Task: estimate the PET-OMat-S (machine-learned potential) result for RuPt4NiSi4 [Pm].
Answer: volume 14 Å³ per atom

Task: estimate the r2SCAN result for Ga2Zn4Ca3 [C2/m].
Answer: mean Bader basin volume (Ca) 15.5 Å³, mean Bader basin volume (Zn) 23.5 Å³ and mean Bader basin volume (Ga) 26.2 Å³

Task: estimate the r2SCAN+rVV10 with HSE06 band edges result for MoSSe monolayer (Se side down) in contact with Bi (0001) (remark: this method failed a lab check: a barrier's change between two contacts, against spectra).
Answer: electron barrier 0.327 eV and hole barrier 1.62 eV

Task: estimate the HSE06 result for HgPbCa2Cl8 [P2/m].
Answer: calculated least direct gap 4.10 eV, calculated band gap with spin-orbit coupling 3.71 eV and calculated least direct gap with spin-orbit coupling 4.07 eV

Q: What does r2SCAN give for MnNaSeS [Pmmn]?
A: The field gradient Vzz (Na) is -0.80 ×10²¹ V/m², the field gradient's asymmetry (Na) is 0.78, the quadrupole coupling size (Na) is 2.01 MHz, the highest NQR line (Na) is 1.10 MHz, the field gradient Vzz (Mn) is 2.95 ×10²¹ V/m² and the field gradient's asymmetry (Mn) is 0.29.

Task: estimate the r2SCAN result for MoWVNb [F-43m].
Answer: unscreened plasma energy of free electrons 7.56 eV, lowest plasmon 11.50 eV, plasmonic quality −ε1/ε2 at 633 nm 0.03, sunlight absorbed by an opaque piece 34 %, daylight through a 10 nm film 16 % and mean interband ε2 from 800 to 2500 nm 32

Q: What does r2SCAN+rVV10 shifted to the HSE06 gap give for C11H12ClF3N2O2RuS [P-1]?
A: The refractive index at 589 nm (at 41° from b) is 1.71, the refractive index at 589 nm (at 34° from a) is 1.73 and the refractive index at 589 nm (at 53° from c) is 1.85.

Q: What does r2SCAN give for Ca2PdPtZn [Imm2]?
A: The colour CIELAB (L*) is 74, the colour CIELAB (a*) is -1, the colour CIELAB (b*) is 5 and the colour CIELAB (C*) is 5.

Q: What does r2SCAN+rVV10 give for CuBi2RbBr8 [P-1]?
A: The formation energy is -0.9 eV per atom.

Q: What does PET-OMAD-S (machine-learned potential) give for AgCd2GaTe4 [I-42m]?
A: The bulk modulus is 44 GPa.

Q: What does r2SCAN+rVV10 give for MoSSe monolayer (Se side down) in contact with TiN (100)?
A: The unrelaxed work of separation is 0.627 J/m², the spacing is 3.08 Å, the work function of the contact is 2.864 eV and the change of vacuum level on adding the sheet is 1.780 eV.

Q: What does PBEsol give for Be2PN3 [Cmc21] (at 5 GPa)?
A: The lowest optical phonon at the zone centre (negative if imaginary) is 315.6 cm⁻¹, the mean electronic relative permittivity is 4.666 and the long-wavelength refractive index (mean over directions) is 2.160.

Q: What does r2SCAN give for FeCoRuGa [F-43m]?
A: The formation energy is -0.2 eV per atom.

Task: estimate the DD-r2SCANH result for Mg3STe2 [P-3m1] (+1% biaxial strain in the (10-10) plane).
Answer: calculated smallest direct gap 2.470 eV

Task: estimate the r2SCAN result for Y2Rh3Ge [R-3m].
Answer: electrons per atom (filled shells, Ge 4p) 2.9 and band centre from the Fermi level (filled shells, Ge 4p) -3.81 eV

Q: What does HSE06 give for a (100)-oriented slab of Ga2V3 (about 10 Å thick)?
A: The work function is 4.4 eV.